K3NaCrCl6 (R-3m, rhombohedral); HSE (remark: another spin order may be lower); total magnetic moment 4.00 μB per formula unit
BaAu2S2 (I41/amd); r²SCANh; magnetic moment 0.00 μB/formula unit
(H3O)Cl3 (R3m, rhombohedral); r²SCAN+rVV10; total magnetic moment 0.00 μB/formula unit
Sr2RhPtH6 (Fm-3m, cubic); GGA-PBEsol; total spin moment per formula unit 0.00 μB